BiLi6Sb (P4/mmm)
functional: DFT-PBEsol
highest zone-centre vibration of the computed cell: 384.1 cm⁻¹
energy of mixing from Li3Sb and Li3Bi in the Fm-3m structure: 1.474 meV/atom